According to r2SCAN with the gap of HSE06, with independent particles, gamma-TeO2 in No. 19 has a film's extinction coefficient k at 532 nm of 0.00 and a film's refractive index n at 532 nm of 2.20.